Simulation summary

Q: What does PBEsol give for MnAu4 (I4/m)?
A: The unit cell volume is 163.6 Å³ and the number of atoms in the cell is 10.

Task: estimate the PBEsol result for ScInSe₂ (P-3m1, trigonal).
Answer: volume of the unit cell 98.49 Å³, number of atoms in the cell 4 and volume per atom 24.62 Å³

Q: What does SevenNet-l3i5+D3(BJ) (machine-learned potential) give for HfGeSi₄N₈ (Pm, monoclinic)?
A: The cell volume (14 atoms) is 165.1 Å³ and the volume per atom is 11.79 Å³.

Task: estimate the rev-vdW-DF2 result for ordered BrClO (Imma, orthorhombic).
Answer: unit cell volume 526.1 Å³ and number of atoms in the cell 24